First-principles data

| compound | space group | theory | result |
|---|---|---|---|
| LiAlO2 | Pna21, #33 | r²SCAN | conventional cell volume 160.7 Å³; number of atoms in the cell 16; volume per atom 10.04 Å³ |
| NbW4 | Fmmm, #69 | PBEsol | conventional cell volume (20 atoms) 320.1 Å³; volume per atom 16.01 Å³ |